DFT results

## C4H4CdN10 (Pbcn, orthorhombic), T/K = 300
r2SCAN+rVV10 results
frequency below which heat is carried in 100 nm grains (90%): 141 cm-1

## CuMg3O4 (Pm-3m)
r²SCAN results
unscreened plasma energy of free electrons: 2.84 eV
lowest plasmon: 2.10 eV
width of clear window above plasmon: 3.14 eV
plasmonic quality −ε1/ε2 at 633 nm: 1.1
sunlight absorbed by an opaque piece: 51 %
daylight through a 10 nm film: 95 %